DFT results

We ran PBEsol on cubic ordered YSb0.25As0.75 (Pm-3m) and found that its αV/3 (300 K) is 10.36 ×10⁻⁶ K⁻¹, its heat-capacity-weighted average of the mode Grüneisen parameters at 300 K is 1.518, its isobaric heat capacity Cp at T = 300 K is 48.36 J/(mol K) and its standard entropy at 298.15 K is 70.58 J/(mol K).